DFT results

We ran PET-OMat-S (machine-learned potential) on Au$_5$Al$_3$ [Cmmm] (remark: doubtful: it relaxed to a cell whose proportions differ from the given one's by over 8%) and found that its lowest zone-centre optic mode frequency (negative when imaginary) is -33.65 1/cm.

When CrSn$_4$ [Im$\bar{3}$m] (with the lattice vectors of CrAl$_4$) is calculated with HISS, the lowest zone-centre optic mode frequency (negative when imaginary) is -73.54 1/cm.